Calculations on a nanosheet of Sn₂CdI₆ (C2/m, #12) (1L nanosheet) with r2SCAN+D3(BJ) yield a cleaving energy of 0.2 J/m².

With rVV10, we obtain for a sheet of Nb2WS6 (C2/m) (2 layers) a cleaving energy of 0.5 J/m².

With r2SCAN+D3(BJ), we obtain for a sheet of LaAt3 (Cmcm) (2 layers) a cleaving energy of 0.3 J/m².

With vdW-DF3-opt1, we obtain for a nanosheet of PbIn₂F₄ (I4/mmm, #139) (number of layers: 4) a cleaving energy of 0.4 J/m².